With r2SCAN meta-GGA, we obtain for Ca5Al9 [R-3m] a dip position in the reflection spectrum of 700 nm and a reflectivity at the dip wavelength of 55 %.

Calculations on MgPt5Si (magnesium platinum silicide) [P4/mmm] with r2SCAN meta-GGA yield a N(E_F) including spin-orbit coupling of 0.59 per eV per atom and an atomization energy per atom with SOC of 5.24 eV per atom.